Calculated properties

α-quartz SiO2 (space group P3221, no. 154), pair made of a Mg substitutional on Si and an interstitial Cu atom (Mg_{Si}–Cu_{i}) by HSE06 (remark: the host may rearrange around Mg_Si–Cu_i(-3); Mg_Si–Cu_i(-3) may not be converged; Mg_Si–Cu_i can rearrange into a lower defect; shallow levels aren't counted) → lowest stable charge -3 e